Computed values

| Compound | Symmetry | System | Method | Result |
|---|---|---|---|---|
| RbNaS (100) | P4/nmm, tetragonal | RbNaS termination above RbNaS | r2SCAN+rVV10 | outer atoms move out from slab middle (Rb) -0.05 Å; outer atoms move out from slab middle (Na) 0.07 Å; outer atoms move out from slab middle (S) -0.21 Å |
| Ni3VTe2Se2 (110) | Cmm2, orthorhombic | half a layer of Ni termination above Te | DFT-r2SCAN | outer atoms move out from slab middle (Ni) -2.64 Å |
| Ga2SeS (0001) | P-3m1, trigonal | S termination above Ga | r2SCAN+rVV10 | outer atoms move out from slab middle (S) 0.00 Å |